DFT results

compound	space group	system	theory	remark	result
aluminum thiophosphate	No. 23	-	r²SCAN+rVV10	-	specific heat capacity at constant volume cV (T = 298 K) 0.659 kJ/(kg K)
1L-PtTeS/1L-MoSSe	-	-	r²SCAN+rVV10	-	areal binding energy 16.8 meV/Å^2; interlayer distance 3.33 Å
W₃VSe₈	No. 25	under biaxial strain of -0.5% in the (010) plane	PBEsol+DMFT	-	theoretical band-gap energy 0.00 eV
Tl₃Si₂₆	No. 164	-	r²SCAN+rVV10	-	E_form 0.04 eV/atom
Mg2NiAg	Fm-3m	-	DFT-PBEsol	-	average volume per atom 15.7 Å^3/atom
Cr₂BiRbO₈	No. 52	-	DFT-r2SCAN	-	r2SCAN-calculated gap in the absence of spin-orbit effects 2.52 eV
L12 InNi₃	-	-	DFT-PBEsol	-	majority-spin plasma energy 3.1 eV; majority-spin density of states at the Fermi level 0.16 per eV per atom; majority-spin electron–phonon coupling constant λ 0.11; transport EPC parameter in the majority spin channel 0.13; spin-resolved plasma frequency (minority channel) 3.0 eV; Fermi-level DOS of minority-spin electrons 0.98 per eV per atom
CaLa3Rh4O12	Pm	-	DFT-HSE06	-	theoretical band-gap energy 0.00 eV
Hf₂TeS₆	No. 12	niobium substitutional on hafnium	DFT-HSE06	-	(0/1+) charge transition level above the VBM 1.02 eV; (0/1+) charge transition level below the CBM 0.73 eV; (1-/0) charge transition level above the VBM 1.44 eV; (1-/0) charge transition level below the CBM 0.32 eV
C₆H₄BBrO₂	No. 15	-	TASK	-	electron effective mass 2.71 m_e
C₈H₅BrCl₃N₃	No. 11	-	r²SCAN+rVV10 shifted to the HSE06 gap	-	long-wavelength limit of the optical refractive index n∞ 1.85; electronic dielectric constant 3.41; index of refraction at 589 nm 1.91; double refraction at long wavelengths 0.365; birefringence value (Δn) at λ = 589 nm 0.433; Abbe coefficient 15
C49 titanium disilicide	No. 63	dilute solid solution of selenium	DFT-r2SCAN	it replaces Si	solution energy referenced to the solute chemical potential at saturation 2.41 eV; relaxation volume ΔV_rel 6.5 Å³ per solute atom
Eu₂PI	No. 166	-	r²SCAN+rVV10	-	minimum Eu–P interatomic distance 2.93 Å; minimum Eu–I interatomic distance 3.38 Å
ScNaFr₂F₆	No. 225	-	r²SCAN shifted to the HSE06 gap + SOC	-	long-wavelength limit of the optical refractive index n∞ 1.56; electronic dielectric constant 2.43; index of refraction at 589 nm 1.57; Abbe coefficient 77; photon energy hν at the 1 per micron onset of direct absorption 8.35 eV; theoretical blueshift of the absorption onset from the bandgap 0.04 eV
Zr5Ti7O24	P2	-	DFT-r2SCAN	-	static dielectric constant ε0 61.8
Be₁₃La	No. 226	-	DFT-r2SCAN	-	dip position in the reflection spectrum 520 nm; R at the reflectance dip 44 %
Sn₄Zn₂Ca₃	No. 12	(0 0 1) surface plane, outermost layer Sn, subsurface Ca	DFT-r2SCAN	-	workfunction 4.19 eV
SnCd₂GeP₄	No. 82	erbium substitutional on cadmium, multiplicity 2, Wyckoff letter c, fractional position 0, 0.5, 0.25	DFT-HSE06	4f levels left out	(0/1+) charge transition level above the VBM 1.40 eV; (0/1+) charge transition level below the CBM 0.00 eV
Sc3AlO	Cmmm	-	DFT (LDA)	-	E_form -1.65 eV/atom
La5O4F7	C2	-	r²SCAN shifted to the HSE06 gap	-	c-axis refractive index at 589 nm 1.77; RI at 589 nm (along b) 1.79; refractive index at 589 nm for light polarized along a 1.80
SnCs₂Se₃	No. 12	-	Boltzmann equation in r²SCAN+rVV10	-	coherence fraction κC/(κP + κC) at 300 K from r2SCAN BTE calculations 30.76 %; r2SCAN Boltzmann-transport lattice thermal conductivity anisotropy (highest/lowest direction) at 300 K 2.05; smallest eigenvalue of the κL tensor at 300 K (r2SCAN-BTE) 0.23 W/m·K; mean relative phonon linewidth at 300 K (BTE, r2SCAN) 6.52 %; lattice thermal conductivity (κxx + κyy + κzz)/3 at 300 K (r2SCAN, BTE) 0.35 W/m·K
C₁₁H₁₅N₃OS	No. 2	-	r²SCAN+rVV10	-	N 2p orbital occupancy per atom 3.5; occupied N 2p band centre relative to the VBM -3.94 eV; S 3p orbital occupancy per atom 3.8; occupied S 3p band centre relative to the VBM -2.74 eV
Cd₅B₃O₉F	No. 8	p-type conduction	HSE06 + SOC	The holes are so heavy that they may hop rather than move in bands, which the calculation assumes	thermopower at 300 K for a doping level of 1e+18 cm⁻³ 766 μV K⁻¹; thermopower at 300 K for a doping level of 1e+19 cm⁻³ 568 μV K⁻¹; thermopower at 300 K for a doping level of 1e+20 cm⁻³ 370 μV K⁻¹; thermopower at 300 K for a doping level of 1e+21 cm⁻³ 171 μV K⁻¹
Bi₄GeTe₇	No. 164	p-type conduction	HSE06 + SOC	-	thermopower at 300 K for a doping level of 1e+18 cm⁻³ 33 μV K⁻¹; thermopower at 300 K for a doping level of 1e+19 cm⁻³ 151 μV K⁻¹; thermopower at 300 K for a doping level of 1e+20 cm⁻³ 120 μV K⁻¹